| Formula | Symmetry | Functional | Result |
|---|---|---|---|
| HfGeSiO<sub>6</sub> | P2, No. 3 | SevenNet-l3i5 (machine-learned potential) | volume of the unit cell (9 atoms) 165.0 Å³ |
| strontium rhodium sulfide (Sr<sub>3</sub>Rh<sub>2</sub>S<sub>7</sub>) | I4/mmm, No. 139 | PBEsol | volume of the unit cell 495.1 Å³; number of atoms in the cell 24; volume per atom 20.63 Å³ |